Simulation summary

| Crystal | Symmetry | System | Functional | Remark | Result |
|---|---|---|---|---|---|
| Ta5Cr4 | I4/mmm | -2% biaxial strain in the (110) plane | SevenNet-l3i5 (machine-learned potential) | - | energy relative to the unstrained structure 8.117 meV/atom; average in-plane normal stress (+ tensile, − compressive) -4.452 GPa |
| KCuRhF6 | #74 | - | r2SCAN | - | effective electron mass in the a direction 13 m0; effective electron mass in the c direction 13 m0; effective mass of electrons along the crystallographic b axis 25 m0 |
| MgSe2 | #194 | - | r2SCAN+rVV10 shifted to the HSE06 gap | - | RI at 589 nm (polarization ⊥ c) 2.23; refractive index nc at 589 nm 3.72 |
| monoclinic CoSb2 | #14 | holes | r2SCAN with spin–orbit coupling | The undoped crystal's own electrons and holes change the coefficient by 10 μV/K or more up to 10²⁰ per cm³ at 300 K, up to 10²⁰ at 600 K and up to 10²¹ at 900 K, and the second set's often at heavier doping and lower temperature too. Those values, of which some even have their sign reversed, hang on the overlap, and on giving electrons and holes the same relaxation time. HSE06 gives these bands no gap | S (600 K, doping 1e+18 cm⁻³) -1 uV/K; S (600 K, doping 1e+19 cm⁻³) 1 uV/K; S (600 K, doping 1e+20 cm⁻³) 21 uV/K; S (600 K, doping 1e+21 cm⁻³) 48 uV/K |
| LaNi5Si2 | #71 | - | r2SCAN | - | first-neighbor distance r(Ni–Si) 2.21 angstrom; first-neighbor distance r(La–Si) 3.04 angstrom |
| Cd5Zn2Te7 | #160 | - | PBEsol | - | hole eff. mass (directional harmonic avg.) 0.150 m0 |
| TiPd3Al | #63 | - | r2SCAN | - | shear modulus G 38.6 GPa; E 108 GPa; Poisson's ratio 0.40; calculated density 8.82 g/cc; bulk modulus under hydrostatic loading 175 GPa; Ranganathan–Ostoja-Starzewski anisotropy index 9.2 |
| bixbyite In2O3 | #206 | -1.5% equibiaxial strain in (111) | r2SCAN | - | static relative permittivity 10.3 |